First-principles data

r2SCAN+rVV10 gives CoTaTe2 (P21/c) an energy barrier for interlayer sliding of 4.23 meV/Å² and a barrier height for layer gliding (at the higher-barrier gap where there are two) of 4.23 meV/Å².
r2SCAN+rVV10 predicts that rhombohedral MnGe2Se4 (No. 166) has an energy barrier for interlayer sliding of 1.38 meV/Å² and a barrier height for layer gliding (at the higher-barrier gap where there are two) of 1.38 meV/Å².